We ran r²SCAN+rVV10 on Tl$_4$TeBrF [P2$_1$/m, #11] and found that its Te 5p orbital occupancy per atom is 4.3, its normalized first moment of the occupied Te 5p projected density of states about the VBM is -1.57 eV, its Br 4p orbital occupancy per atom is 5.4, its normalized first moment of the occupied Br 4p projected density of states about the VBM is -2.75 eV, its F 2p orbital occupancy per atom is 5.6 and its normalized first moment of the occupied F 2p projected density of states about the VBM is -4.99 eV.

We ran r2SCAN on AlPtRhSc [F$\bar{4}$3m, #216] and found that its Sc 3d orbital occupancy per atom is 1.8, its occupied Sc 3d band center relative to the Fermi level is -3.31 eV, its Rh 4d orbital occupancy per atom is 8.5, its occupied Rh 4d band center relative to the Fermi level is -2.86 eV, its Pt 5d orbital occupancy per atom is 9.0 and its occupied Pt 5d band center relative to the Fermi level is -4.30 eV.

When Tc$_2$ThSi$_2$ [I4/mmm, #139] is calculated with r2SCAN, the Si 3p orbital occupancy per atom is 2.7 and the occupied Si 3p band center relative to the Fermi level is -3.28 eV.

When NiRa$_2$Sb$_2$ [C2/m, #12] is calculated with r²SCAN+rVV10, the Ni 3d orbital occupancy per atom is 9.0, the occupied Ni 3d band center relative to the Fermi level is -1.15 eV, the Sb 5s orbital occupancy per atom is 1.8, the occupied Sb 5s band center relative to the Fermi level is -8.72 eV, the Sb 5p orbital occupancy per atom is 4.4 and the occupied Sb 5p band center relative to the Fermi level is -1.99 eV.

We ran r²SCAN+rVV10 on NpK$_3$Rb$_2$S$_6$ [C2/m, #12] and found that its Rb 4p orbital occupancy per atom is 6.0, its normalized first moment of the occupied Rb 4p projected density of states about the VBM is -9.87 eV, its K 3p orbital occupancy per atom is 6.0, its normalized first moment of the occupied K 3p projected density of states about the VBM is -13.11 eV, its Np 6d orbital occupancy per atom is 3.0 and its Np 5f orbital occupancy per atom is 3.9.

We ran r2SCAN on ZnPbF$_6$ [R$\bar{3}$, #148] and found that its Pb 6s orbital occupancy per atom is 0.8, its normalized first moment of the occupied Pb 6s projected density of states about the VBM is -6.80 eV, its Pb 6p orbital occupancy per atom is 0.6, its normalized first moment of the occupied Pb 6p projected density of states about the VBM is -3.40 eV, its Zn 3d orbital occupancy per atom is 9.9 and its normalized first moment of the occupied Zn 3d projected density of states about the VBM is -2.47 eV.

When InPt$_6$Rh [C2/m, #12] is calculated with r2SCAN, the In 5p orbital occupancy per atom is 2.2 and the occupied In 5p band center relative to the Fermi level is -4.65 eV.

When Sc4RhGa3 [Pmm2] is calculated with r2SCAN, the Ga 4p orbital occupancy per atom is 2.5 and the occupied Ga 4p band center relative to the Fermi level is -2.41 eV.

When Zn$_4$Ag$_3$Cu$_2$ [C2/m, #12] is calculated with r2SCAN, the Cu 3d orbital occupancy per atom is 9.8, the occupied Cu 3d band center relative to the Fermi level is -3.06 eV, the Ag 4d orbital occupancy per atom is 9.9, the occupied Ag 4d band center relative to the Fermi level is -5.31 eV, the Zn 3d orbital occupancy per atom is 10 and the occupied Zn 3d band center relative to the Fermi level is -7.77 eV.

We ran r2SCAN on SnMg$_2$LaGe [I4mm, #107] and found that its La 5d orbital occupancy per atom is 2.3, its occupied La 5d band center relative to the Fermi level is -1.99 eV, its La 4f orbital occupancy per atom is 0.2, its occupied La 4f band center relative to the Fermi level is -1.24 eV, its Sn 5s orbital occupancy per atom is 1.5 and its occupied Sn 5s band center relative to the Fermi level is -7.60 eV.

We ran r2SCAN on Al$_2$BiSbO$_8$ [Cmmm, #65] and found that its Sb 5s orbital occupancy per atom is 0.7, its normalized first moment of the occupied Sb 5s projected density of states about the VBM is -8.66 eV, its Sb 5p orbital occupancy per atom is 1.1, its normalized first moment of the occupied Sb 5p projected density of states about the VBM is -5.25 eV, its O 2p orbital occupancy per atom is 5.1 and its normalized first moment of the occupied O 2p projected density of states about the VBM is -2.94 eV.

We ran r2SCAN on CuNi$_2$Y$_2$ [C2/c, #15] and found that its Y 4d orbital occupancy per atom is 2.2, its occupied Y 4d band center relative to the Fermi level is -2.28 eV, its Ni 3d orbital occupancy per atom is 8.9, its occupied Ni 3d band center relative to the Fermi level is -1.91 eV, its Cu 3d orbital occupancy per atom is 9.7 and its occupied Cu 3d band center relative to the Fermi level is -3.11 eV.

We ran r2SCAN on Ga$_2$PtY$_5$ [I4/mcm, #140] and found that its Ga 4p orbital occupancy per atom is 2.5 and its occupied Ga 4p band center relative to the Fermi level is -1.70 eV.

When C$_{24}$H$_{24}$N$_6$O$_8$S$_2$Zn [P$\bar{1}$, #2] is calculated with r²SCAN+rVV10, the C 2p orbital occupancy per atom is 2.8, the normalized first moment of the occupied C 2p projected density of states about the VBM is -5.08 eV, the O 2p orbital occupancy per atom is 4.9, the normalized first moment of the occupied O 2p projected density of states about the VBM is -4.48 eV, the S 3p orbital occupancy per atom is 1.4 and the normalized first moment of the occupied S 3p projected density of states about the VBM is -7.46 eV.

We ran r2SCAN on HoRbO$_2$ [R$\bar{3}$m, #166] and found that its Rb 4p orbital occupancy per atom is 5.9, its normalized first moment of the occupied Rb 4p projected density of states about the VBM is -10.00 eV, its Ho 5d orbital occupancy per atom is 1.3, its normalized first moment of the occupied Ho 5d projected density of states about the VBM is -1.63 eV, its O 2p orbital occupancy per atom is 5.1 and its normalized first moment of the occupied O 2p projected density of states about the VBM is -1.08 eV.

When LaSiBO$_5$ [P3$_1$, #144] is calculated with r2SCAN, the B 2p orbital occupancy per atom is 1.0, the normalized first moment of the occupied B 2p projected density of states about the VBM is -5.98 eV, the O 2p orbital occupancy per atom is 5.0 and the normalized first moment of the occupied O 2p projected density of states about the VBM is -2.88 eV.

When PuCrBa$_2$O$_6$ [Fm$\bar{3}$m, #225] is calculated with r²SCAN+U, the Ba 5p orbital occupancy per atom is 5.9, the normalized first moment of the occupied Ba 5p projected density of states about the VBM is -11.34 eV, the Cr 3d orbital occupancy per atom is 4.1, the normalized first moment of the occupied Cr 3d projected density of states about the VBM is -2.16 eV, the Pu 6d orbital occupancy per atom is 1.8 and the normalized first moment of the occupied Pu 6d projected density of states about the VBM is -3.69 eV.

When elpasolite YLiCs$_2$Cl$_6$ [Fm$\bar{3}$m, #225] is calculated with r²SCAN+rVV10, the Cs 5p orbital occupancy per atom is 6.0, the normalized first moment of the occupied Cs 5p projected density of states about the VBM is -5.73 eV, the Y 4d orbital occupancy per atom is 1.7, the Cl 3p orbital occupancy per atom is 5.6 and the normalized first moment of the occupied Cl 3p projected density of states about the VBM is -1.09 eV.

When AgLiKPS$_4$ [I$\bar{4}$, #82] is calculated with r2SCAN, the K 3p orbital occupancy per atom is 6.0, the normalized first moment of the occupied K 3p projected density of states about the VBM is -13.26 eV, the Ag 4d orbital occupancy per atom is 9.9, the normalized first moment of the occupied Ag 4d projected density of states about the VBM is -3.15 eV, the P 3p orbital occupancy per atom is 2.8 and the S 3p orbital occupancy per atom is 4.8.

When Hf$_2$Te$_3$ [P2$_1$/m, #11] is calculated with r²SCAN+rVV10, the Hf 5d orbital occupancy per atom is 3.1, the occupied Hf 5d band center relative to the Fermi level is -3.01 eV, the Te 5s orbital occupancy per atom is 1.7, the occupied Te 5s band center relative to the Fermi level is -12.06 eV, the Te 5p orbital occupancy per atom is 4.4 and the occupied Te 5p band center relative to the Fermi level is -3.71 eV.

When NbTiCrO$_6$ [P4$_2$nm, #102] is calculated with r²SCAN+U, the O 2p orbital occupancy per atom is 4.9 and the normalized first moment of the occupied O 2p projected density of states about the VBM is -3.26 eV.

When YbCu3Mn4O12 [Im-3] is calculated with r²SCAN+U, the Yb 5d orbital occupancy per atom is 1.0, the occupied Yb 5d band center relative to the Fermi level is -4.57 eV, the Yb 4f orbital occupancy per atom is 13.2, the occupied Yb 4f band center relative to the Fermi level is -1.74 eV, the Cu 3d orbital occupancy per atom is 9.2 and the occupied Cu 3d band center relative to the Fermi level is -4.31 eV.

When KCsSeS [P3m1, #156] is calculated with r²SCAN+rVV10, the Cs 5p orbital occupancy per atom is 6.0, the normalized first moment of the occupied Cs 5p projected density of states about the VBM is -8.28 eV, the K 3p orbital occupancy per atom is 6.0, the normalized first moment of the occupied K 3p projected density of states about the VBM is -13.42 eV, the Se 4p orbital occupancy per atom is 4.8 and the normalized first moment of the occupied Se 4p projected density of states about the VBM is -1.62 eV.

When T′-CuLa$_2$O$_4$ is calculated with r2SCAN, the La 5d orbital occupancy per atom is 1.2, the normalized first moment of the occupied La 5d projected density of states about the VBM is -2.33 eV, the La 4f orbital occupancy per atom is 0.2, the normalized first moment of the occupied La 4f projected density of states about the VBM is -1.32 eV, the Cu 3d orbital occupancy per atom is 9.3 and the normalized first moment of the occupied Cu 3d projected density of states about the VBM is -2.64 eV.